DFT results

PBEsol+DMFT predicts that PtPdTl [C2/m] has an electronic specific heat coefficient C$_{el}$/T of 2.325 mJ/(mol K²).